DFT-HSE06 run on GeSi2 in Imma, -2% biaxial strain in the (001) plane finished: theoretical smallest valence-to-conduction band gap at the same k-point = 1.564 eV
DFT-PBEsol run on Mg2SnO4 in C2/m finished: theoretical smallest valence-to-conduction band gap at the same k-point = 2.760 eV
DFT-HSE06 run on In2Al2AsSb3 in P3m1 finished: theoretical smallest valence-to-conduction band gap at the same k-point = 0.220 eV
DFT-HSE06 run on HgZnS2 in Pna21 finished: theoretical smallest valence-to-conduction band gap at the same k-point = 1.712 eV
DFT-HSE06 run on Mg3NBi in Pm-3m, at 10 GPa finished: theoretical smallest valence-to-conduction band gap at the same k-point = 1.624 eV